DFT results

Cs3GaU3S8 (R-3m) | HSE06 hybrid DFT | calculated minimum direct energy gap: 1.37 eV
YOsGeSi (P2_1/m) | r2SCAN meta-GGA | electronic DOS at the Fermi energy: 0.31 per eV per atom
Sr2YCu4O8 (Cmmm) | r2SCAN meta-GGA | calculated band gap: 0.00 eV
TaNiB (Cmcm) | r2SCAN meta-GGA | elastic shear modulus: 165 GPa | modulus of elasticity: 412 GPa
MgPtSi (Pnma) | r2SCAN meta-GGA | spectral width of the indefinite-permittivity range: 0.00 eV | mean imaginary part of the interband dielectric function from 800 to 2500 nm: 27
Sc5TeSe5 (P-1) | HSE06 hybrid DFT | density of electronic states g(E) within roughly 0.4 eV on either side of the Fermi level: 0.366 states/eV per atom
K2NaI3 (Immm) | vdW-DF | Debye temperature Θ_D from the average sound velocity: 149.7 K
(1 3 1)-oriented Nb8Fe surface (Fmmm) | r2SCAN+rVV10 | WF: 4.10 eV
Mo3IrB3 (Cmcm) | r2SCAN meta-GGA | elastic shear modulus: 175 GPa | modulus of elasticity: 444 GPa | ν: 0.27 | density ρ: 11 g/cm³ | bulk modulus −V(∂P/∂V): 324 GPa | universal anisotropy: 0.22
Ga2C (P6_3/mmc) | HSE06 hybrid DFT (remark: doubtful) | calculated smallest direct gap: 2.199 eV
TaHTe2 (R3m) | r2SCAN+rVV10 shifted to the HSE06 gap | calculated absorption onset relative to the band gap: 0.48 eV | photon energy at which the direct absorption coefficient reaches 10 μm⁻¹: 2.48 eV | direct-transition absorption coefficient α(589 nm): 0.00 per μm | ideal solar cell efficiency η (thickness L = 0.5 μm, direct absorption): 12.0 %
VxRh1−xO2 (x = 0.25) (Pmma), chemically disordered alloy | r2SCAN+U | average nearest-neighbor distance d(V–O): 1.91 Å | average nearest-neighbor distance d(Rh–O): 1.97 Å
RaSr2O3 (P-3m1) | r2SCAN meta-GGA | electron DOS effective mass: 1.3 mₑ | effective conduction band density of states (300 K): 3.7e+19 cm^-3 | spacing of the two lowest CBs: 1.97 eV | effective mass of a hole (m*_h): 3.0 mₑ | valence-band density-of-states effective mass: 6.9 mₑ | effective valence band density of states (300 K): 4.5e+20 cm^-3
V4O5F7 (P1) | r2SCAN+U | m_e*: 2.00 mₑ
HfVAl (Imma) | r2SCAN meta-GGA | formation energy per atom: -0.34 eV/atom
K4Pt2S2TeSe (Cm) | PET-OMAD-S (machine-learned potential) | lowest optical phonon frequency at Γ (imaginary shown as negative): 55.27 cm^-1
CuIn3Te5 (P2_1) | r2SCAN+rVV10 | net magnetic moment μ: 0.00 Bohr magnetons per atom
CuInSiS4 (I-4), N atom occupying a S lattice site, at the defect's most favorable μ limit | r2SCAN with HSE06 band edges | formation energy (charge 0, Fermi level at VBM): 2.59 eV | formation energy (charge -1, Fermi level at VBM): 3.72 eV
Ca2BN (Cmcm) | r2SCAN meta-GGA | density ρ: 2.63 g/cm³ | decomposition energy ΔE_d (compound minus competing phases): 293 meV atom⁻¹ | crystal binding energy relative to isolated atoms: 4.33 eV/atom | electronic density of states at the Fermi level N(E_F): 0.19 per eV per atom
skutterudite RhAs3 | HSEsol | formation energy per atom: -0.65 eV/atom
antifluorite Na2S (Fm-3m) | GW (G₀W₀@r2SCAN) | calculated band gap: 4.47 eV
YZnGa2 (Cmcm) | r2SCAN meta-GGA | EFG V_zz (Y): 3.50 ×10²¹ V/m² | Y-site field-gradient asymmetry parameter: 0.45 | EFG V_zz (Zn): -1.36 ×10²¹ V/m² | Zn-site field-gradient asymmetry parameter: 0.63 | modulus of the zinc nuclear quadrupole coupling e²Qq/h: 4.02 MHz | highest nuclear quadrupole resonance frequency of zinc: 1.13 MHz
C12H8N2O6U (Cc) | r2SCAN+rVV10 | calculated minimum direct energy gap: 2.41 eV | calculated SOC-corrected band gap: 2.18 eV
(3 1 1)-oriented spinel V3O4 surface | r2SCAN meta-GGA (remark: may be polar) | specific surface energy: 1.61 J m⁻²
HfNiGa (P-62m) | r2SCAN meta-GGA | volume per atom: 15.2 Å^3/atom
ordered InAs0.5P0.5 (I-42d), at a temperature of 600 K | r2SCAN+rVV10 | cubic force at classical thermal amplitudes (% of harmonic): 25 | Γ_4ph as a percentage of Γ_total for heat-carrying phonons: 44 | percentage contribution of tunneling to thermal conductivity: 2
Ba2Pt2Ga (C2/c) | r2SCAN meta-GGA | elastic constant C44: 22.5 GPa | elastic constant C55: 31.5 GPa | elastic constant C66: 24.9 GPa | elastic constant C15: -2.5 GPa | elastic constant C25: 2.8 GPa | elastic constant C35: -5.4 GPa
BAs(001)–Ru2Si interface | r2SCAN with HSE06 band edges (remark: this method failed a lab check: a barrier's change between two contacts on one III–V crystal; this method failed a lab check: a barrier's change between two nitrides or other such compounds on Si or Ge) | n-SBH: 1.41 eV | p-SBH: 0.35 eV
Si(110)–Ca5Si3 interface, with segregated Sr | r2SCAN meta-GGA | interfacial energy γ: 0.18 J m⁻²
ZnSnP2(110) (I-42d) grown on CuInS2(110) (I-42d) | r2SCAN+rVV10 with HSE06 band edges (remark: not checked against measurements) | valence band offset E_v(ZnSnP2) − E_v(CuInS2): 0.23 eV | conduction band offset E_c(ZnSnP2) − E_c(CuInS2): 0.76 eV
Sn2MnTe4 (C2/m), all spins aligned parallel | optB86b-vdW | density of electronic states g(E) within roughly 0.4 eV on either side of the Fermi level: 0.475 states/eV per atom | spin polarization around the Fermi energy: 15.93 % | maximum site-projected spin moment: 3.599 μB
KBe2(BO3)F2 (R32), electrons as charge carriers | HSE06+SOC | largest ratio of power factor to scattering time at 300 K: 3.2 ×10¹⁰ W/(m K² s) | largest ratio of power factor to scattering time at 600 K: 9.0 ×10¹⁰ W/(m K² s) | largest ratio of power factor to scattering time at 900 K: 16 ×10¹⁰ W/(m K² s)